According to r2SCAN+rVV10, Sn(100) on Zr-ended SrZrO3(101) (orthorhombic perovskite structure) has an interfacial separation of 2.68 Å.

According to GW (G0W0 from r2SCAN), benitoite-type BaTiSi3O9 has a computed direct gap Eg^dir of 6.19 eV, a Z factor at the valence band edge of 0.77, a Z_CBM of 0.74, a computed Eg^SOC of 6.16 eV and a computed smallest direct gap including spin–orbit coupling (SOC) of 6.19 eV.

At the r2SCAN+SOC level, electrons as charge carriers in monoclinic SiS2 (P2_1/c) shows a (PF/τ)_max (300 K, abs(S) ≥ 100 μV/K) of 4.1 ×10¹⁰ W/(m K² s).

At the r2SCAN meta-GGA level, trigonal NaTlOsF6 (P312) shows a closest Os–F contact distance of 1.95 Å, a closest Na–F contact distance of 2.30 Å and a closest Tl–F contact distance of 2.78 Å.

According to a dielectric-dependent hybrid+SOC, KTa0.75Nb0.25O3/SrHfO3, strained to SrHfO3 (001) has a valence band step from SrHfO3 to KTa0.75Nb0.25O3 of 0.594 eV, a computed Eg(KTa0.75Nb0.25O3) of 3.248 eV and a computed Eg(SrHfO3) of 6.437 eV.

At the r2SCAN+rVV10 level, orthorhombic CoTaS4 (Pmn2_1) shows a number of electrons in occupied 3d states per Co atom of 7.6, a Co 3d-band center vs. VBM (occupied states) of -2.02 eV, a number of electrons in occupied 5d states per Ta atom of 3.7, a number of electrons in occupied 3p states per S atom of 4.4 and a S 3p-band center vs. VBM (occupied states) of -3.43 eV.

At the r2SCAN+rVV10 level, monoclinic BaCuBSe3 (C2/m) shows a linear pressure coefficient of Eg of -70.2 meV/GPa, a computed hydrostatic deformation potential of the gap (dE_g/dlnV) of 2.07 eV, a computed direct-gap volume deformation potential aV of 1.76 eV and a B of 29.5 GPa.

According to r2SCAN meta-GGA, a-Fe50Co38B12 (remark: a learned potential made the glass) has a harmonic heat capacity at 500 K of 0.461 J/g·K and a harmonic heat capacity at 600 K of 0.468 J/g·K.

At the r2SCAN meta-GGA level, tetragonal SrY2Pd3 (P4/mmm) shows a shear modulus G of 27.6 GPa, an elastic modulus of 73.1 GPa, a ν of 0.32, a theoretical density of 7.09 g/cm^3, a B of 69.5 GPa and a universal anisotropy index A^U of 0.30.

At the SevenNet-l3i5 (machine-learned potential) level, tetragonal Ti2Ni2GaBi (I-42d) shows a modulus of rigidity (Hill average) of 27.24 GPa, an aggregate Young's modulus Y (VRH) of 75.45 GPa, a c11 of 163.8 GPa, a c12 of 77.04 GPa, a c13 of 82.62 GPa and a c33 of 172.0 GPa.

According to r2SCAN meta-GGA, monoclinic CaInNbO5 (C2/c) has an energy offset between the first and second valence bands of 0.35 eV.

According to r2SCAN with HSE06 band edges, a F dopant on a Se site in monoclinic RuAsSe (P2_1) (site 2a: 0.35 0.88 0.88) has an emission linewidth at 300 K for hole capture by the 0 charge state of 0.29 eV.